Formula  Symmetry  Theory  Result
BaPtTe  I4₁md  HISS  cell volume 346.0 Å³; number of formula units Z 4; volume per atom 28.83 Å³
NbW₂ReTe₈  Pmm2  rev-vdW-DF2  conventional cell volume 310.3 Å³; number of formula units Z 1; volume per atom 25.86 Å³
Cd5ZnS6  P3m1  GGA-PBE  cell volume V (12 atoms) 305.7 Å³; volume per atom 25.48 Å³
MnPdN₂  I4̄2d  PET-OMat-S (machine-learned potential)  volume of the unit cell (Z = 4) 181.1 Å³
Fe₂Pt₃Bi  I4/mmm  r²SCAN  unit cell volume (24 atoms) 425.5 Å³
Y₂AsSb  P3m1  PET-MAD-S 1.6 (machine-learned potential)  unit-cell volume 221.3 Å³; number of atoms in the cell 8
lanthanum hexaboride  Pm3̄m  GGA-PBEsol  unit cell volume (7 atoms) 70.49 Å³
Sr₂CoO₂(CO₃)  Ima2  r²SCAN  cell volume V (Z = 4) 461.9 Å³
ZnHg₃SSeTe₂  Fmm2  PET-OMat-S (machine-learned potential)  unit cell volume 1974 Å³; number of formula units Z 8
Hf₂Al  Cmcm  WC  volume of the unit cell 234.3 Å³; number of atoms in the cell 12; volume per atom 19.53 Å³
HfRu₂TiO₈  P4mm  SevenNet-l3i5 (machine-learned potential)  cell volume 119.2 Å³; number of atoms in the cell 12; volume per atom 9.932 Å³
Hf₄PtPd  P4/mmm  GGA-PBEsol  unit cell volume 112.4 Å³; number of formula units Z 1
KBa₂BiO₅  Immm  GGA-PBEsol  unit cell volume 333.8 Å³; number of formula units Z 2
TmMoO₄F  P2₁/c  r²SCAN  cell volume V (Z = 4) 375.8 Å³
ScSbS₂  C2/c  vdW-DF-C09  unit cell volume 374.9 Å³; number of atoms in the cell 16
BaPd3In2  P6/mmm  r²SCAN  cell volume 132.1 Å³; number of formula units Z 1
Ba₃LaH₉  P3m1  r²SCAN  cell volume 690.7 Å³; number of atoms in the cell 39
MgCdS₂  P4/mmm  GGA-PBEsol  volume of the unit cell 74.97 Å³; number of atoms in the cell 4
FrKCl₂  R3̄m  HSE  volume of the conventional unit cell (hexagonal axes) 464.6 Å³; number of atoms in the cell 12
diamond cubic silicon  -  revPBE  volume of the unit cell 166.2 Å³; number of atoms in the cell 8; volume per atom 20.78 Å³
TiO2  I4132  GGA-PBE  unit cell volume (Z = 12) 1355 Å³; volume per atom 37.65 Å³
Cs₂TlSrBr₅  P2₁  r²SCAN  unit-cell volume (Z = 2) 785.3 Å³
Ga₃AlP₄  P3m1  GFN1-xTB (tight binding)  unit cell volume (8 atoms) 177.8 Å³; volume per atom 22.23 Å³
Ba₂PbHfO₆  Fm3̄m  HSE  cell volume (Z = 4) 600.0 Å³; volume per atom 15.00 Å³